DFT results

With r²SCAN+D4, we obtain for beta-GeSe2 (P21/c, no. 14) a cell volume of 1434 Å³ and a number of formula units Z of 16.
With BEEF-vdW, we obtain for CSiZr3 (Pm-3m, no. 221) a unit cell volume (Z = 1) of 89.38 Å³ and a volume per atom of 17.88 Å³.
Calculations on CoCu2S4Si (I-42m, no. 121) with MACE-MPA-0 (machine-learned potential) yield a cell volume V of 283.4 Å³ and a number of atoms in the cell of 16.
With optB88-vdW, we obtain for AsCa2MgP (Cmc21, no. 36) a volume of the unit cell of 492.3 Å³ and a number of formula units Z of 4.